Calculated properties

[r2SCAN] HfRh5Zn2 (space group I4/mmm): calculated bandgap energy = 0.00 eV